We ran r2SCAN+U on CrReO<sub>4</sub> (C2/m, monoclinic) and found that its shortest Re–O distance is 1.91 Å and its shortest Cr–O distance is 1.94 Å. We ran DFT-r2SCAN on Fe<sub>5</sub>Zn<sub>3</sub> (Cmmm, orthorhombic) and found that its shortest Fe–Zn distance is 2.54 Å, its nearest-neighbour spacing d(Fe–Fe) is 2.56 Å and its nearest-neighbour spacing d(Zn–Zn) is 2.58 Å. When La<sub>12</sub>Fe<sub>6</sub>Sn (Im-3, cubic) is calculated with DFT-r2SCAN, the nearest-neighbour spacing d(Fe–Fe) is 2.21 Å, the shortest La–Fe distance is 2.90 Å and the shortest La–Sn distance is 3.69 Å. We ran r2SCAN+rVV10 on FrBaSbS<sub>4</sub> (P2<sub>1</sub>/m, monoclinic) and found that its shortest Sb–S distance is 2.32 Å, its shortest Ba–S distance is 3.19 Å and its shortest Fr–S distance is 3.63 Å. We ran r2SCAN+U on MnAl<sub>2</sub>Sb<sub>2</sub>(PO<sub>4</sub>)<sub>6</sub> (R-3, rhombohedral) and found that its shortest P–O distance is 1.49 Å, its shortest Al–O distance is 1.83 Å, its shortest Sb–O distance is 1.95 Å and its shortest Mn–O distance is 2.30 Å. We ran DFT-r2SCAN on Ca<sub>2</sub>RhAu<sub>3</sub>Ge<sub>4</sub> (P-4m2, tetragonal) and found that its shortest Au–Ge distance is 2.49 Å, its shortest Rh–Ge distance is 2.53 Å and its shortest Ca–Au distance is 3.25 Å. When Y<sub>2</sub>MgZr<sub>3</sub>N<sub>6</sub> (C2/m, monoclinic) is calculated with DFT-r2SCAN, the shortest Zr–N distance is 2.21 Å, the shortest Mg–N distance is 2.34 Å and the shortest Y–N distance is 2.36 Å. When RbCuPaTe<sub>3</sub> (Cmcm, orthorhombic) is calculated with r2SCAN+rVV10, the shortest Cu–Te distance is 2.63 Å, the shortest Pa–Te distance is 3.05 Å and the shortest Rb–Te distance is 3.61 Å. When MgAuSb (F-43m, cubic) is calculated with DFT-r2SCAN, the shortest Au–Sb distance is 2.80 Å and the shortest Mg–Au distance is 2.80 Å. We ran DFT-r2SCAN on Sr3Pd2Al3 (Pnma) and found that its shortest Pd–Al distance is 2.56 Å, its shortest Sr–Al distance is 3.13 Å and its shortest Sr–Pd distance is 3.16 Å. We ran DFT-r2SCAN on Sr<sub>2</sub>BiMnS<sub>5</sub> (Cmc2<sub>1</sub>, orthorhombic) and found that its shortest Mn–S distance is 2.21 Å, its shortest Bi–S distance is 2.58 Å and its shortest Sr–S distance is 3.02 Å. We ran DFT-r2SCAN on LaY9In2 (P4/mmm) and found that its nearest-neighbour spacing d(Y–Y) is 3.43 Å, its shortest Y–In distance is 3.46 Å and its shortest La–Y distance is 3.53 Å. We ran r2SCAN+rVV10 on BiInTeS<sub>2</sub> (P2<sub>1</sub>/m, monoclinic) and found that its shortest In–S distance is 2.48 Å, its shortest In–Te distance is 2.75 Å and its shortest Bi–S distance is 2.76 Å. When PtH<sub>14</sub>C<sub>10</sub>O<sub>4</sub> (P-1, triclinic) is calculated with r2SCAN+rVV10, the shortest H–C distance is 1.08 Å, the shortest C–O distance is 1.28 Å and the shortest Pt–O distance is 1.98 Å. We ran r2SCAN+U on BaCuV<sub>2</sub>O<sub>7</sub> (Pnma, orthorhombic) and found that its shortest V–O distance is 1.61 Å, its shortest Cu–O distance is 1.96 Å and its shortest Ba–O distance is 2.77 Å. When Sc<sub>2</sub>MnCo<sub>3</sub> (P6<sub>3</sub>/mmc, hexagonal) is calculated with DFT-r2SCAN, the nearest-neighbour spacing d(Co–Co) is 2.41 Å, the shortest Mn–Co distance is 2.51 Å and the shortest Sc–Mn distance is 2.90 Å. We ran DFT-r2SCAN on hexagonal potassium hexafluorogermanate (P6<sub>3</sub>mc, hexagonal) and found that its shortest Ge–F distance is 1.80 Å and its shortest K–F distance is 2.80 Å. We ran r2SCAN+rVV10 on C15H12N4O4S (P-1) and found that its nearest-neighbour spacing d(C–C) is 1.37 Å and its shortest C–S distance is 1.73 Å. When ScMgCuAg (F-43m, cubic) is calculated with DFT-r2SCAN, the shortest Mg–Cu distance is 2.83 Å, the shortest Sc–Ag distance is 2.83 Å and the shortest Sc–Cu distance is 2.83 Å. We ran r2SCAN+rVV10 on K<sub>2</sub>BaThS<sub>4</sub> (P2/m, monoclinic) and found that its shortest Th–S distance is 2.76 Å, its shortest Ba–S distance is 3.09 Å and its shortest K–S distance is 3.15 Å. When Ag<sub>5</sub>Zn<sub>4</sub>In (P4/mmm, tetragonal) is calculated with DFT-r2SCAN, the shortest Ag–Zn distance is 2.71 Å and the shortest Ag–In distance is 2.99 Å. We ran DFT-r2SCAN on CaAu<sub>2</sub>Sn<sub>3</sub> (C2/m, monoclinic) and found that its shortest Au–Sn distance is 2.77 Å and its shortest Ca–Au distance is 3.15 Å. When Sr<sub>4</sub>Pt<sub>3</sub>Au (Pmm2, orthorhombic) is calculated with DFT-r2SCAN, the shortest Pt–Au distance is 2.82 Å, the nearest-neighbour spacing d(Pt–Pt) is 2.83 Å and the shortest Sr–Pt distance is 3.12 Å. We ran DFT-r2SCAN on Sr<sub>2</sub>BiCuO<sub>6</sub> (C2/m, monoclinic) and found that its shortest Cu–O distance is 1.83 Å, its shortest Bi–O distance is 2.05 Å and its shortest Sr–O distance is 2.45 Å.